At the DFT-r2SCAN level, the Sc-Mg-Mo compound ScMgMo (P4/nmm, #129) shows an E above hull of 0.0 meV per atom, a cohesive energy per atom of 3.82 eV/atom, a density of states at the Fermi level of 0.65 per eV per atom, a Sommerfeld parameter γ from the bare DOS at E$_F$ of 4.59 mJ/(mol K²) and a crystal density of 4.50 g/cc. According to DFT-r2SCAN, the Y-Ni-Zn compound Y$_2$Ni$_{16}$Zn (R3m, #160) has an E above hull of 17 meV per atom, a cohesive energy per atom of 4.62 eV/atom, a density of states at the Fermi level of 1.08 per eV per atom, a Sommerfeld parameter γ from the bare DOS at E$_F$ of 48.4 mJ/(mol K²) and a crystal density of 8.36 g/cc. According to DFT-r2SCAN, the Sc-Rh-Ga compound Sc$_2$RhGa$_2$ (C2/m, #12) has an E above hull of 63 meV per atom, a cohesive energy per atom of 4.64 eV/atom, a density of states at the Fermi level of 0.55 per eV per atom, a Sommerfeld parameter γ from the bare DOS at E$_F$ of 6.45 mJ/(mol K²) and a crystal density of 6.03 g/cc. At the r2SCAN+rVV10 level, rubidium iron selenide (Rb$_4$FeSe$_4$) (P4$_2$/nmc, #137) shows an E above hull of 70 meV per atom, a cohesive energy per atom of 3.17 eV/atom, a density of states at the Fermi level of 0.26 per eV per atom, a Sommerfeld parameter γ from the bare DOS at E$_F$ of 5.49 mJ/(mol K²) and a crystal density of 3.76 g/cc. At the DFT-r2SCAN level, NbPd6Al (P4/mmm) shows an E above hull of 0.0 meV per atom, a cohesive energy per atom of 4.88 eV/atom, a density of states at the Fermi level of 0.20 per eV per atom, a Sommerfeld parameter γ from the bare DOS at E$_F$ of 3.84 mJ/(mol K²) and a crystal density of 10.58 g/cc. According to DFT-r2SCAN, the Ca-Ag-In compound Ca$_2$Ag$_7$In$_{12}$ (P-6, #174) has an E above hull of 53 meV per atom, a cohesive energy per atom of 2.69 eV/atom, a density of states at the Fermi level of 0.36 per eV per atom, a Sommerfeld parameter γ from the bare DOS at E$_F$ of 17.8 mJ/(mol K²) and a crystal density of 7.52 g/cc. At the DFT-r2SCAN level, strontium iridium platinum antimonide (Sr$_2$Ir$_3$PtSb$_4$) (P-4m2, #115) shows an E above hull of 54 meV per atom, a cohesive energy per atom of 4.72 eV/atom, a density of states at the Fermi level of 0.46 per eV per atom, a Sommerfeld parameter γ from the bare DOS at E$_F$ of 10.9 mJ/(mol K²), a crystal density of 10.59 g/cc and a formation energy E$_f$ calculated with spin–orbit coupling (SOC) of -0.619 eV/atom. According to DFT-r2SCAN, Mg8IrGe2 (C2/m) has an E above hull of 82 meV per atom, a cohesive energy per atom of 2.84 eV/atom, a density of states at the Fermi level of 0.21 per eV per atom, a Sommerfeld parameter γ from the bare DOS at E$_F$ of 5.4 mJ/(mol K²), a crystal density of 4.15 g/cc and a formation energy E$_f$ calculated with spin–orbit coupling (SOC) of -0.239 eV/atom. According to DFT-r2SCAN, CaAg4Ga2 (R-3m) has an E above hull of 98 meV per atom, a cohesive energy per atom of 2.91 eV/atom, a density of states at the Fermi level of 0.34 per eV per atom, a Sommerfeld parameter γ from the bare DOS at E$_F$ of 5.60 mJ/(mol K²) and a crystal density of 7.35 g/cc. At the DFT-r2SCAN level, the Ta-Nb-Pt compound Ta$_3$NbPt (P2$_1$/m, #11) shows an E above hull of 76 meV per atom, a cohesive energy per atom of 7.52 eV/atom, a density of states at the Fermi level of 0.63 per eV per atom, a Sommerfeld parameter γ from the bare DOS at E$_F$ of 7.45 mJ/(mol K²), a crystal density of 15.9 g/cc and a formation energy E$_f$ calculated with spin–orbit coupling (SOC) of -0.321 eV/atom. At the DFT-r2SCAN level, VRh5 (Cmmm) shows an E above hull of 0.0 meV per atom, a cohesive energy per atom of 5.60 eV/atom, a density of states at the Fermi level of 0.71 per eV per atom, a Sommerfeld parameter γ from the bare DOS at E$_F$ of 10.02 mJ/(mol K²) and a crystal density of 11.56 g/cc. At the DFT-r2SCAN level, lanthanum silver silicide (LaAgSi$_2$) (P2$_1$/m, #11) shows an E above hull of 77 meV per atom, a cohesive energy per atom of 4.54 eV/atom, a density of states at the Fermi level of 0.33 per eV per atom, a Sommerfeld parameter γ from the bare DOS at E$_F$ of 3.08 mJ/(mol K²) and a crystal density of 6.02 g/cc. At the DFT-r2SCAN level, the Pd-Au-Zn compound Pd$_4$Au$_3$Zn (I4/mmm, #139) shows an E above hull of 24 meV per atom, a cohesive energy per atom of 3.75 eV/atom, a density of states at the Fermi level of 0.51 per eV per atom, a Sommerfeld parameter γ from the bare DOS at E$_F$ of 9.52 mJ/(mol K²), a crystal density of 14.3 g/cc and a formation energy E$_f$ calculated with spin–orbit coupling (SOC) of -0.239 eV/atom. At the DFT-r2SCAN level, the Ca-Y-Ru compound CaY$_3$Ru (C2/m, #12) shows an E above hull of 78 meV per atom, a cohesive energy per atom of 4.31 eV/atom, a density of states at the Fermi level of 0.72 per eV per atom, a Sommerfeld parameter γ from the bare DOS at E$_F$ of 8.45 mJ/(mol K²) and a crystal density of 4.46 g/cc. At the r2SCAN+rVV10 level, IrLa$_4$AsSe$_2$ (P2/m, #10) shows an E above hull of 45 meV per atom, a cohesive energy per atom of 5.89 eV/atom, a density of states at the Fermi level of 0.77 per eV per atom, a Sommerfeld parameter γ from the bare DOS at E$_F$ of 14.48 mJ/(mol K²), a crystal density of 7.15 g/cc and a formation energy E$_f$ calculated with spin–orbit coupling (SOC) of -1.763 eV/atom. According to DFT-r2SCAN, the La-Ru-Pt compound La$_5$Ru$_2$Pt (I4/mcm, #140) has an E above hull of 46 meV per atom, a cohesive energy per atom of 5.25 eV/atom, a density of states at the Fermi level of 0.68 per eV per atom, a Sommerfeld parameter γ from the bare DOS at E$_F$ of 12.88 mJ/(mol K²), a crystal density of 8.54 g/cc and a formation energy E$_f$ calculated with spin–orbit coupling (SOC) of -0.504 eV/atom. At the DFT-r2SCAN level, the Y-Cu-Au-Ga compound YCuAuGa$_2$ (P4/nmm, #129) shows an E above hull of 38 meV per atom, a cohesive energy per atom of 4.00 eV/atom, a density of states at the Fermi level of 0.43 per eV per atom, a Sommerfeld parameter γ from the bare DOS at E$_F$ of 5.00 mJ/(mol K²), a crystal density of 9.00 g/cc and a formation energy E$_f$ calculated with spin–orbit coupling (SOC) of -0.583 eV/atom. In the lab, Rh (Fm-3m) shows a cohesive energy of 138 kcal/mol (heat of atomization) and a density of 12.41 g/cm³ (wrought metal). In the lab, Rh (fcc, Fm-3m) shows a Sommerfeld coefficient of 4.9 mJ/(mol K²). At the DFT-r2SCAN level, Rh (R-3m, #166) shows an E above hull of 32 meV per atom, a cohesive energy per atom of 5.41 eV/atom, a density of states at the Fermi level of 1.48 per eV per atom, a Sommerfeld parameter γ from the bare DOS at E$_F$ of 3.49 mJ/(mol K²) and a crystal density of 12.43 g/cc. According to DFT-r2SCAN, strontium nickel platinum silicide (SrNiPtSi$_2$) (I-4m2, #119) has an E above hull of 102 meV per atom, a cohesive energy per atom of 5.04 eV/atom, a density of states at the Fermi level of 0.55 per eV per atom, a Sommerfeld parameter γ from the bare DOS at E$_F$ of 6.50 mJ/(mol K²), a crystal density of 7.52 g/cc and a formation energy E$_f$ calculated with spin–orbit coupling (SOC) of -0.739 eV/atom. At the DFT-r2SCAN level, ordered Sr$_{0.5}$Ca$_{0.5}$Mg (Fm-3m, #225) shows an E above hull of 43 meV per atom, a cohesive energy per atom of 1.88 eV/atom, a density of states at the Fermi level of 0.89 per eV per atom, a Sommerfeld parameter γ from the bare DOS at E$_F$ of 4.18 mJ/(mol K²) and a crystal density of 2.15 g/cc. At the DFT-r2SCAN level, RbAu3Ga2 (Pnma) shows an E above hull of 0.0 meV per atom, a cohesive energy per atom of 3.14 eV/atom, a density of states at the Fermi level of 0.28 per eV per atom, a Sommerfeld parameter γ from the bare DOS at E$_F$ of 3.90 mJ/(mol K²), a crystal density of 10.17 g/cc and a formation energy E$_f$ calculated with spin–orbit coupling (SOC) of -0.366 eV/atom. In the lab, CoSbTe (marcasite type, Pnnm) shows a density of 8.11 g/cm³ (298 K, X-ray density). According to DFT-r2SCAN, CoSbTe (Pmn2$_1$, #31) has an E above hull of 0.0 meV per atom, a cohesive energy per atom of 3.36 eV/atom, a density of states at the Fermi level of 0.22 per eV per atom, a Sommerfeld parameter γ from the bare DOS at E$_F$ of 1.59 mJ/(mol K²), a crystal density of 8.16 g/cc and a formation energy E$_f$ calculated with spin–orbit coupling (SOC) of -0.173 eV/atom. At the DFT-r2SCAN level, the Zr-Ir-Ga compound Zr$_2$IrGa (P2$_1$/m, #11) shows an E above hull of 9 meV per atom, a cohesive energy per atom of 6.17 eV/atom, a density of states at the Fermi level of 0.53 per eV per atom, a Sommerfeld parameter γ from the bare DOS at E$_F$ of 5.04 mJ/(mol K²), a crystal density of 9.65 g/cc and a formation energy E$_f$ calculated with spin–orbit coupling (SOC) of -0.842 eV/atom. In the lab, KC8 (Fddd) shows a Sommerfeld coefficient of 6.273 mJ/(mol K²) (low-temperature specific heat). According to DFT-r2SCAN, potassium carbide (KC$_8$) (Fddd, #70) has an E above hull of 0.0 meV per atom, a cohesive energy per atom of 6.91 eV/atom, a density of states at the Fermi level of 0.20 per eV per atom, a Sommerfeld parameter γ from the bare DOS at E$_F$ of 4.32 mJ/(mol K²) and a crystal density of 1.99 g/cc. At the DFT-r2SCAN level, ytterbium tungsten carbide (Yb$_2$W$_2$C$_3$) (C2/m, #12) shows an E above hull of 0.0 meV per atom, a cohesive energy per atom of 6.39 eV/atom, a density of states at the Fermi level of 1.03 per eV per atom, a Sommerfeld parameter γ from the bare DOS at E$_F$ of 17.01 mJ/(mol K²), a crystal density of 12.14 g/cc and a formation energy E$_f$ calculated with spin–orbit coupling (SOC) of -0.287 eV/atom. According to DFT-r2SCAN, TiPd2Cu2 (C2/m) has an E above hull of 50 meV per atom, a cohesive energy per atom of 4.51 eV/atom, a density of states at the Fermi level of 0.50 per eV per atom, a Sommerfeld parameter γ from the bare DOS at E$_F$ of 5.85 mJ/(mol K²) and a crystal density of 9.43 g/cc. At the DFT-r2SCAN level, the V-Ru-Pt compound V$_4$Ru$_4$Pt$_5$ (I4/m, #87) shows an E above hull of 105 meV per atom, a cohesive energy per atom of 5.91 eV/atom, a density of states at the Fermi level of 0.77 per eV per atom, a Sommerfeld parameter γ from the bare DOS at E$_F$ of 23.4 mJ/(mol K²), a crystal density of 14.33 g/cc and a formation energy E$_f$ calculated with spin–orbit coupling (SOC) of -0.347 eV/atom. According to DFT-r2SCAN, the Zr-Ta-Ni compound ZrTa$_3$Ni$_2$ (Fmm2, #42) has an E above hull of 56 meV per atom, a cohesive energy per atom of 6.70 eV/atom, a density of states at the Fermi level of 0.99 per eV per atom, a Sommerfeld parameter γ from the bare DOS at E$_F$ of 14.04 mJ/(mol K²), a crystal density of 12.97 g/cc and a formation energy E$_f$ calculated with spin–orbit coupling (SOC) of -0.231 eV/atom. At the DFT-r2SCAN level, SrMg9Ag3 (C2/m) shows an E above hull of 19 meV per atom, a cohesive energy per atom of 2.12 eV/atom, a density of states at the Fermi level of 0.46 per eV per atom, a Sommerfeld parameter γ from the bare DOS at E$_F$ of 14.2 mJ/(mol K²) and a crystal density of 3.61 g/cc. According to DFT-r2SCAN, strontium palladium gold arsenide (Sr$_2$Pd$_4$AuAs$_3$) (P-4m2, #115) has an E above hull of 68 meV per atom, a cohesive energy per atom of 3.95 eV/atom, a density of states at the Fermi level of 0.43 per eV per atom, a Sommerfeld parameter γ from the bare DOS at E$_F$ of 10.2 mJ/(mol K²), a crystal density of 8.37 g/cc and a formation energy E$_f$ calculated with spin–orbit coupling (SOC) of -0.748 eV/atom. At the r2SCAN+rVV10 level, AuSbSe (Cm, #8) shows an E above hull of 38 meV per atom, a cohesive energy per atom of 3.24 eV/atom, a density of states at the Fermi level of 0.22 per eV per atom, a Sommerfeld parameter γ from the bare DOS at E$_F$ of 1.56 mJ/(mol K²), a crystal density of 9.03 g/cc and a formation energy E$_f$ calculated with spin–orbit coupling (SOC) of -0.131 eV/atom. At the r2SCAN+rVV10 level, the Ca-Zn-Bi compound Ca$_3$Zn$_2$Bi$_4$ (C2/m, #12) shows an E above hull of 33 meV per atom, a cohesive energy per atom of 2.88 eV/atom, a density of states at the Fermi level of 0.23 per eV per atom, a Sommerfeld parameter γ from the bare DOS at E$_F$ of 4.95 mJ/(mol K²), a crystal density of 7.18 g/cc and a formation energy E$_f$ calculated with spin–orbit coupling (SOC) of -0.622 eV/atom.